When SbNSe [P21/c] is calculated with r2SCAN+rVV10, the shear modulus is 4.6 GPa, the Young's modulus (Y) is 11.5 GPa, the Poisson's ratio is 0.25, the crystallographic density D_x is 3.71 g/cm^3, the bulk modulus under hydrostatic loading is 5.9 GPa and the universal anisotropy is 8.4.